1. LiMgPt2 in No. 187: r2SCAN ρ_calc 11.77 g cm⁻³, energy relative to the most stable decomposition products 199 meV per atom, cohesive energy 4.24 eV/atom, DOS at EF 0.41 per eV per atom
2. Pd4SiGe in No. 187: PBEsol ρ_calc 10.23 g cm⁻³, ⟨dNN⟩ 2.536 Å, unit-cell parameter a 4.207 Å, cell parameter along the c axis 5.575 Å, average distance from the Pd site to the atoms in its nearest-neighbour shell 2.733 Å
3. LiMgPt3Zn in P3m1: r2SCAN ρ_calc 13.47 g cm⁻³, cohesive energy 4.34 eV/atom, DOS at EF 0.133 per eV per atom
4. Li2VCl4 in Imma: PBE ρ_calc 2.42 g cm⁻³, energy relative to the most stable decomposition products 22 meV per atom, cohesive energy 3.62 eV/atom
5. Hf2BBi in No. 187: r2SCAN+rVV10 ρ_calc 12.25 g cm⁻³, cohesive energy 5.76 eV/atom, DOS at EF 0.366 per eV per atom
6. Li2ZnSi in No. 216: r2SCAN ρ_calc 3.29 g cm⁻³, energy relative to the most stable decomposition products 29 meV per atom, cohesive energy 2.61 eV/atom
7. Ta7Mo2Bi in No. 129: r2SCAN+rVV10 ρ_calc 14.91 g cm⁻³, energy relative to the most stable decomposition products -4 meV per atom, cohesive energy 7.35 eV/atom, DOS at EF 0.81 per eV per atom
8. Co2ZnGe in No. 225: PBE ρ_calc 8.96 g cm⁻³, energy relative to the most stable decomposition products 12 meV per atom, cohesive energy 3.84 eV/atom, DOS at EF 0.37 per eV per atom